DFT results

With DFT-PBEsol, we obtain for rock salt lithium bromide (Fm3̄m, no. 225) a cell volume V (8 atoms) of 158.4 Å³ and a volume per atom of 19.80 Å³. Calculations on trigonal TaMoC₂ (P3̄m1, no. 164) with DFT-PBE yield a cell volume V of 44.54 Å³ and a number of formula units Z of 1. With PET-OMAD-S+D3(BJ) (machine-learned potential), we obtain for rhombohedral CdCl₂ (cadmium dichloride) (R3̄m, no. 166) a cell volume V (hexagonal axes) of 210.3 Å³ and a number of atoms in the cell of 9. With MACE-MPA-0 (machine-learned potential), we obtain for tetragonal Ag₂CuAl (P4/mmm, no. 123) a cell volume V of 62.30 Å³ and a number of atoms in the cell of 4. Calculations on 2H-tungsten(IV) selenide with r2SCAN+rVV10+SOC yield a cell volume V of 123.9 Å³ and a number of atoms in the cell of 6. Calculations on Ag2InAuSn2 (P-4m2) with r2SCAN+rVV10 yield a cell volume V (6 atoms) of 137.7 Å³. Calculations on AuTe2I (Pmma) with DFT-PBE yield a cell volume V of 258.4 Å³, a number of formula units Z of 2 and a volume per atom of 32.30 Å³. With DFT-r2SCAN, we obtain for tetragonal LiCuIn₂Te₄ (I4̄, no. 82) a cell volume V (Z = 2) of 506.8 Å³.